Computed values

Formula; Symmetry; Theory; Remark; net magnetization [μ_B/atom]
Th3Pd5-type Y3Si5; -; r²SCAN; -; 0.00
PdCuAu; P4/mmm; r²SCAN; -; 0.00
Ca2Cu2I; P-6m2; r²SCAN; -; 0.00
Zn(SCN)2; Fdd2; r²SCAN; -; 0.00
Mn2AsSe; I41/amd; r²SCAN; the magnetic order is undecided; 2.23
rock-salt YS; -; r2SCAN+D4; -; 0.00
ZnCl2; R-3m; r2SCAN+rVV10; -; 0.00
CaCuSbF; P4/nmm; r2SCAN+rVV10; -; 0.00
BaZn2Sn2; P4/nmm; PBE; -; 0.00
CsWCl6; C2/c; r2SCAN+U+rVV10; the magnetic order is undecided; 0.00
Na2PtBr4; P4/mmm; rev-vdW-DF2; -; 0.00
BaCo(CO3)2; R-3m; r²SCAN; -; 0.00
YCoGa; Pnma; r²SCAN; -; 0.00
Ir2NiSi; I4/mcm; r²SCAN; -; 0.13
LaLuOs4P4; P4/mmm; r²SCAN; -; 0.00
BaP2O6; P1; r²SCAN; -; 0.00
Tl2CdSnTe4; I-42m; HSE06; -; 0.00
Ba2CoUO6; Fm-3m; r2SCAN+U; -; 0.00
Na2Sr2NI3; R-3m; r²SCAN; -; 0.00
InPb3; Pm-3m; r²SCAN; -; 0.00
Co3O5Cl; P31m; r2SCAN+rVV10; -; 0.00
Ca2MgSb2; P-3m1; r2SCAN+rVV10; -; 0.00
MnNiAs; Cmc21; r²SCAN; -; 1.34
RbTaO3; R3m; r²SCAN; -; 0.00